Calculations on Co3 Ru1 Y3 (Cmcm) with DFT (r2SCAN) yield a density of states at the Fermi level of 0.62 per eV per atom.

With DFT (r2SCAN), we obtain for Ba1 Mg5 (P6/mmm) a density of states at the Fermi level of 0.56 per eV per atom.